Computed values

At the r²SCAN+rVV10 level, C30H36Cl4Mn2N6 (space group P-1) shows an effective density of states in the valence band at 300 K of 7.2e+20 cm^-3, an energy offset ΔE to the next same-spin valence band of 0.00 eV and an absolute energy difference between the majority- and minority-spin VBMs of 1.92 eV. At the r²SCAN+U level, FeLa3O6 (space group Cmc2_1) shows an effective density of states in the valence band at 300 K of 3.2e+20 cm^-3, an energy offset ΔE to the next same-spin valence band of 0.00 eV and an absolute energy difference between the majority- and minority-spin VBMs of 0.44 eV. According to r²SCAN+U, Mg2NiO3 (space group P-3m1) has an effective density of states in the valence band at 300 K of 1.2e+20 cm^-3, an energy offset ΔE to the next same-spin valence band of 0.00 eV and an absolute energy difference between the majority- and minority-spin VBMs of 0.46 eV. According to r²SCAN+U, CoCuF4 (space group I4/mcm) has an effective density of states in the valence band at 300 K of 1.1e+21 cm^-3, an energy offset ΔE to the next same-spin valence band of 0.00 eV and an absolute energy difference between the majority- and minority-spin VBMs of 0.03 eV. At the DFT (r2SCAN) level, C6Cs2MnN6Na (space group P2_1/c) shows an effective density of states in the valence band at 300 K of 2.7e+20 cm^-3, an energy offset ΔE to the next same-spin valence band of 0.00 eV and an absolute energy difference between the majority- and minority-spin VBMs of 1.13 eV. At the r²SCAN+rVV10 level, C18H26CuN4O8S2 (space group P-1) shows an effective density of states in the valence band at 300 K of 1.1e+20 cm^-3, an energy offset ΔE to the next same-spin valence band of 0.60 eV and an absolute energy difference between the majority- and minority-spin VBMs of 0.24 eV. At the r²SCAN+U level, CuF12K4Ni3 (space group Im-3m) shows an effective density of states in the valence band at 300 K of 5e+20 cm^-3, an energy offset ΔE to the next same-spin valence band of 1.06 eV and an absolute energy difference between the majority- and minority-spin VBMs of 0.46 eV. According to r²SCAN+U, O24P6VW3 (space group P1) has an effective density of states in the valence band at 300 K of 7.8e+20 cm^-3, an energy offset ΔE to the next same-spin valence band of 0.01 eV and an absolute energy difference between the majority- and minority-spin VBMs of 2.04 eV. According to r²SCAN+U+rVV10, Bi2Br8Mn (space group C2/m) has an effective density of states in the valence band at 300 K of 1.1e+20 cm^-3, an energy offset ΔE to the next same-spin valence band of 0.17 eV and an absolute energy difference between the majority- and minority-spin VBMs of 0.49 eV. According to r²SCAN+U+rVV10, FeI6Mg2 (space group C2/m) has an effective density of states in the valence band at 300 K of 2.1e+20 cm^-3 and an energy offset ΔE to the next same-spin valence band of 0.00 eV. According to r²SCAN+U, AlCa2CoO5 (space group P1) has an effective density of states in the valence band at 300 K of 1.3e+20 cm^-3, an energy offset ΔE to the next same-spin valence band of 0.40 eV and an absolute energy difference between the majority- and minority-spin VBMs of 0.20 eV. According to DFT (r2SCAN), CuPuF6 (space group P-1) has an effective density of states in the valence band at 300 K of 1.2e+20 cm^-3, an energy offset ΔE to the next same-spin valence band of 0.52 eV and an absolute energy difference between the majority- and minority-spin VBMs of 1.06 eV. According to r²SCAN+U, BiTiWO6 (space group C2) has an effective density of states in the valence band at 300 K of 2e+20 cm^-3, an energy offset ΔE to the next same-spin valence band of 0.27 eV and an absolute energy difference between the majority- and minority-spin VBMs of 1.16 eV. At the r²SCAN+rVV10 level, Br6Na2Np (space group P4_2/mnm) shows an effective density of states in the valence band at 300 K of 6.9e+20 cm^-3, an energy offset ΔE to the next same-spin valence band of 0.13 eV and an absolute energy difference between the majority- and minority-spin VBMs of 0.46 eV. According to r²SCAN+U, Yb2Be2NiSi2O10 (space group P21/c) has an effective density of states in the valence band at 300 K of 3.4e+20 cm^-3, an energy offset ΔE to the next same-spin valence band of 0.00 eV and an absolute energy difference between the majority- and minority-spin VBMs of 0.61 eV. At the DFT (r2SCAN) level, BEuNaO3 (space group C2/m) shows an effective density of states in the valence band at 300 K of 1.3e+21 cm^-3 and an energy offset ΔE to the next same-spin valence band of 0.00 eV. According to r²SCAN+rVV10, AgCl6Cs2Gd (space group Fm-3m) has an effective density of states in the valence band at 300 K of 3.6e+20 cm^-3, an energy offset ΔE to the next same-spin valence band of 0.00 eV and an absolute energy difference between the majority- and minority-spin VBMs of 0.05 eV. At the r²SCAN+rVV10 level, CsMgNpTe3 (space group Cmcm) shows an effective density of states in the valence band at 300 K of 4.7e+19 cm^-3, an energy offset ΔE to the next same-spin valence band of 0.00 eV and an absolute energy difference between the majority- and minority-spin VBMs of 1.04 eV. At the r²SCAN+U level, LiVO(PO4)·2H2O (space group Cmce) shows an effective density of states in the valence band at 300 K of 2.3e+20 cm^-3, an energy offset ΔE to the next same-spin valence band of 0.00 eV and an absolute energy difference between the majority- and minority-spin VBMs of 1.53 eV. According to r²SCAN+rVV10, C8H12N6NiO2S2 (space group P2_1/c) has an effective density of states in the valence band at 300 K of 2.5e+20 cm^-3 and an energy offset ΔE to the next same-spin valence band of 0.02 eV. At the DFT (r2SCAN) level, AmF7K2 (space group C2/c) shows an effective density of states in the valence band at 300 K of 1.2e+21 cm^-3, an energy offset ΔE to the next same-spin valence band of 0.00 eV and an absolute energy difference between the majority- and minority-spin VBMs of 0.24 eV. At the r²SCAN+U+rVV10 level, Cl4CrCs2F2 (space group C2/m) shows an effective density of states in the valence band at 300 K of 2.3e+20 cm^-3, an energy offset ΔE to the next same-spin valence band of 0.08 eV and an absolute energy difference between the majority- and minority-spin VBMs of 0.02 eV. At the r²SCAN+U level, MnO12P3TiZn (space group Cc) shows an effective density of states in the valence band at 300 K of 8.2e+19 cm^-3, an energy offset ΔE to the next same-spin valence band of 0.25 eV and an absolute energy difference between the majority- and minority-spin VBMs of 1.01 eV. At the r²SCAN+U level, F6GaInMn (space group P312) shows an effective density of states in the valence band at 300 K of 6e+19 cm^-3, an energy offset ΔE to the next same-spin valence band of 0.56 eV and an absolute energy difference between the majority- and minority-spin VBMs of 0.24 eV. At the DFT (r2SCAN) level, AgF8K2Pb (space group P-1) shows an effective density of states in the valence band at 300 K of 6.2e+20 cm^-3, an energy offset ΔE to the next same-spin valence band of 0.83 eV and an absolute energy difference between the majority- and minority-spin VBMs of 0.74 eV. According to r²SCAN+U, CeMoO6Pa (space group P-31c) has an effective density of states in the valence band at 300 K of 1.2e+21 cm^-3, an energy offset ΔE to the next same-spin valence band of 0.00 eV and an absolute energy difference between the majority- and minority-spin VBMs of 1.31 eV. According to r²SCAN+U+rVV10, MnC6O6N2H6S2F6 (space group P-1) has an effective density of states in the valence band at 300 K of 5.5e+20 cm^-3, an energy offset ΔE to the next same-spin valence band of 0.06 eV and an absolute energy difference between the majority- and minority-spin VBMs of 1.26 eV. At the r²SCAN+U level, CoIrO6Sr3 (space group C2/c) shows an effective density of states in the valence band at 300 K of 2.8e+20 cm^-3, an energy offset ΔE to the next same-spin valence band of 0.00 eV and an absolute energy difference between the majority- and minority-spin VBMs of 0.01 eV. At the r²SCAN+U level, AgCl8K2U (space group P2/m) shows an effective density of states in the valence band at 300 K of 3.3e+20 cm^-3, an energy offset ΔE to the next same-spin valence band of 0.12 eV and an absolute energy difference between the majority- and minority-spin VBMs of 0.01 eV. At the r²SCAN+U level, K2Mn3(SO4)3(OH)2·2H2O (space group Cmc2_1) shows an effective density of states in the valence band at 300 K of 8.9e+20 cm^-3, an energy offset ΔE to the next same-spin valence band of 0.00 eV and an absolute energy difference between the majority- and minority-spin VBMs of 0.05 eV. According to r²SCAN+rVV10, AgBaPuSe3 (space group Cmcm) has an effective density of states in the valence band at 300 K of 1.2e+19 cm^-3, an energy offset ΔE to the next same-spin valence band of 0.28 eV and an absolute energy difference between the majority- and minority-spin VBMs of 1.04 eV. According to r²SCAN+rVV10, Br6In2Np (space group P2_1/c) has an effective density of states in the valence band at 300 K of 6.6e+19 cm^-3, an energy offset ΔE to the next same-spin valence band of 0.00 eV and an absolute energy difference between the majority- and minority-spin VBMs of 0.08 eV.